First-principles data

CrF3·3H2O (space group R3m) by r²SCAN+U+rVV10 → effective density of valence states at 300 K 9.4e+20 per cm³, distance to the next valence band of its spin 0.19 eV, distance to the valence top of the other spin 1.63 eV
(001)-oriented Fe3Al2Si3 surface (space group P-1), Si termination above Fe by r²SCAN → surface energy 2.65 J/m2
NdCu2Si2 (space group I4/mmm) by r²SCAN → interband ε2 (0.5 eV) 14, interband ε2 (0.75 eV) 14, interband ε2 (1 eV) 12, interband ε2 (1.25 eV) 15, interband ε2 (1.5 eV) 20, interband ε2 (2 eV) 19
Sc2AsTe (space group P63/mmc) by r²SCAN → plasma frequency 3.25 eV, rms Fermi velocity 4.14 ×10⁵ m/s, resistivity times mean free path 19.8 ×10⁻¹⁶ Ω m², lowest plasma frequency 1.10 eV, highest plasma frequency 3.90 eV, resistivity times mean free path along best axis 13.8 ×10⁻¹⁶ Ω m²
NiRuSbO6 (space group Cmmm) by r²SCAN+U → density 6.41 g/cm³, energy above competing phases 25 meV/atom
K2NaH3F6 (space group C2/m) by GGA-PBEsol → mean electronic relative permittivity 1.735, long-wavelength refractive index (mean over directions) 1.317
CuAu3 (space group Pm-3m), (111) surface, ending in CuAu3 over CuAu3 by r²SCAN → outer atoms move out from slab middle (Cu) -0.14 Å, outer atoms move out from slab middle (Au) 0.04 Å
LiFeCr4S8 (space group F-43m) by r²SCAN → shear modulus 37 GPa, Young's modulus 96 GPa